According to DFT (r2SCAN), Ni2FeSe4 (C2/m) (remark: metallic, and in good metals electrons carry most of the heat) has a K/μ of 1.98, a longitudinal speed of sound of 4.21 km s⁻¹, a sound velocity v_T (shear mode) of 2.31 km s⁻¹, an average sound velocity of 2.58 km s⁻¹, a Debye temperature (Θ_D) of 294 K and a κ_min of 0.72 W/(m K).
At the DFT (r2SCAN) level, La3CoPt (No. 14) shows an average volume per atom of 26 Å^3/atom.
At the r²SCAN+U level, the K4Fe2O5(010) surface (No. 14) (terminated by O over O and KFe) shows a perpendicular relaxation of the outermost oxygen atoms away from the slab's central plane of 0.13 Å.
At the r²SCAN+rVV10 level, Bi2In4S9 (No. 11) shows a bulk elastic modulus of 38 GPa.
At the r²SCAN+rVV10 level, Ge45Te55 glass (remark: a learned potential made the glass; this method failed its lab check; its conductivities tend to be low) shows a thermal conductivity (Allen-Feldman, 600 K) of 0.172 W/(m K).
At the DFT (r2SCAN) level, the (110) surface of CuMnHfSe4 (Imma) (ending in 0.5 Se (out of MnHfSe4) over Cu) shows a work function Φ of 5.5 eV.
According to DFT (r2SCAN), AgAuCd2 (No. 225) has a G-modulus of 17.8 GPa, a modulus of elasticity in tension of 50.4 GPa, a ν of 0.42, a ρ of 11.7 g/cm3, a bulk modulus B of 98.9 GPa and a universal elastic anisotropy index of 26.
At the DFT (r2SCAN) level, ErPt3Al5 (Pnma) shows a DOS at E_F of 0.30 per eV per atom.
At the r²SCAN+U level, Rb2CoO3 (No. 64) shows an elastic constant C44 of 10.1 GPa, an elastic constant C55 of 19.1 GPa and an elastic constant C66 of 11.4 GPa.
According to r²SCAN + spin-orbit coupling, CuSn2As3 (No. 9) (remark: The undoped crystal's own electrons and holes change the coefficient by 10 μV/K or more up to 10¹⁹ per cm³ at 300 K, up to 10²⁰ at 600 K and up to 10²⁰ at 900 K, and the second set's often at heavier doping and lower temperature too. Those values, of which some even have their sign reversed, hang on the overlap, and on giving electrons and holes the same relaxation time. r2SCAN can close a real gap) has a S (undoped, τ ∝ 1/DOS, 300 K) of -7 μV/K, a S (undoped, τ ∝ 1/DOS, 600 K) of -40 μV/K and a S (undoped, τ ∝ 1/DOS, 900 K) of -53 μV/K.
According to r²SCAN+rVV10 shifted to the HSE06 gap, (ClO2)GeF5 (No. 20) has a long-wavelength index of refraction of 1.61, a high-frequency dielectric constant of 2.61, a real refractive index (589 nm) of 1.65, a long-wavelength refractive-index anisotropy of 0.201, a Δn at 589 nm of 0.225 and an Abbe number of 21.
According to r²SCAN-L, InYSn2 (No. 123) has an average volume per atom of 26 Å^3/atom.
At the r²SCAN+rVV10 level, Si0.74Al0.26O0.994N0.584 glass (remark: a learned potential made the glass) shows a mass density of 2.85 g/cm3.
At the r²SCAN+rVV10 level, Au (111) [Fm-3m] grown on GeS (100) [Pnma] (remark: this method failed a lab check: work of separation) shows a W_sep of 0.838 J/m^2.
According to r²SCAN+rVV10, TaSi2 (10-10) [P6422] grown on Ba2ZnAs2 (010) [Ibam] has a minimum interfacial distance of 2.69 Å and a dipole-induced potential shift at the interface of 1.88 eV.
According to r²SCAN+rVV10 with HSE06 band edges, a PtS2/InSe heterobilayer (remark: this method failed a lab check: barrier for holes) has a VBO (InSe − PtS2) of 0.407 eV.
At the DFT (r2SCAN) level, the (1-11) surface of Zr3(AsO4)4(O2)2 (P-1) (ending in O (out of 3 O) over 2 O (out of 3 O) and O, from the bulk band edges) shows a surface electron affinity χ of 5.8 eV.
At the DFT (r2SCAN) level, ScMo6S8 (No. 1) shows an elastic constant C44 of 47.0 GPa, an elastic constant C55 of 22.1 GPa, an elastic constant C66 of 11.1 GPa, an elastic constant C15 of 4.5 GPa and an elastic constant C16 of 2.3 GPa.
According to r²SCAN+rVV10, V2O5 (001) [P21/m] grown on InN (0001)B [P63mc], lattice match 2 has a W_sep of 0.811 J/m^2 and a minimum interfacial distance of 1.37 Å.
At the r²SCAN+rVV10 level, C26H38N6Ni (No. 12) shows a Ni-site V_zz of -2.44 ×10²¹ V/m², a quadrupole asymmetry parameter for nickel of 0.46, an absolute value of the nuclear quadrupole coupling constant of nickel of 9.57 MHz and a highest nuclear quadrupole resonance frequency of nickel of 4.95 MHz.
At the r²SCAN with HSE06 band edges level, N on O's site in PoO2 (Fm-3m) shows a (3+/2+) level relative to the valence band maximum of 1.19 eV and a (3+/2+) level's depth below the conduction band minimum of 1.39 eV.
At the DFT (r2SCAN) level, NbAuZn (No. 107) shows a wavelength of the dip in R(λ) of 470 nm and a reflectance at the dip of 48 %.
At the DFT (r2SCAN) level, Nb4Al3 (P6/mmm) shows a G-modulus of 93.7 GPa, a modulus of elasticity in tension of 236 GPa, a ν of 0.26, a ρ of 6.41 g/cm3, a bulk modulus B of 165 GPa and a universal elastic anisotropy index of 0.10.
According to r²SCAN+rVV10 with HSE06 band edges, a Ba2ZrO4 (110) [I4/mmm]/AlGaN2 (100) [Pmc21] [wurtzite (11-20)] stack has a VBO (Ba2ZrO4 − AlGaN2) of -0.776 eV and a CBO (Ba2ZrO4 − AlGaN2) of -0.555 eV.
At the DFT (LDA) level, Rb2Ag2SeTe (No. 187) ((10-10) biaxial strain, ε = -3%) shows a min. optical phonon freq. at Γ (imag. as negative) of 44.47 cm-1.
At the r²SCAN+rVV10 level, C8H16N6O6S2 (No. 2) shows a ΔE_hull of 109 meV/atom, an energy of cohesion of 4.47 eV/atom and a ρ of 1.71 g/cm3.
According to hybrid DFT (HSE06), Sc migration by the vacancy mechanism in HfO2 (P21/c) (monoclinic, on Hf's site, paired with a vacancy of Hf, charge -5) (remark: The guest and the vacancy have formal charges of one sign, so they may repel, and be kept together only by the definition) has an energy barrier for migration along [0 0 1] of 2.42 eV and a peak energy of the highest guest-atom jump of 2.39 eV.
According to PBEsol+DMFT, Ti2NbSi2 (No. 127) has a long-time d-shell moment in the paramagnet (maximum over sites) of 0.055 Bohr magnetons, a largest instantaneous d-shell magnetic moment of 1.752 Bohr magnetons and a m*/m_band of 1.122.
At the r²SCAN with HSE06 band edges level, interstitial Sc in pyrochlore Sc2Si2O7 (Fd-3m) (remark: further charges may be stable) shows a number of unpaired electrons (q = +3) of 0.00, a number of unpaired electrons (q = +2) of 1, a number of unpaired electrons (q = +1) of 2 and a number of unpaired electrons (q = 0) of 1.
According to r²SCAN+U, RbKNaFeF6 (No. 216) has a total magnetic moment per atom of 0.0 μ_B/atom.
At the DFT-PBEsol level, K3SH (No. 221) shows a min. optical phonon freq. at Γ (imag. as negative) of 33.30 cm-1, a direction-averaged optical dielectric constant of 3.505, a long-wavelength index of refraction (isotropic average) of 1.872 and a birefringence Δn (n_e − n_o) of 0.000.
According to r²SCAN and r²SCAN+rVV10, AgCd2GaSe4 (No. 121) has a highest linear electro-optical (Pockels) coefficient of 4.32 pm/V, a largest EO figure of merit n³r of 80.9 pm/V and a largest electro-optic n³r normalised to the permittivity along the field of 7.94 pm/V.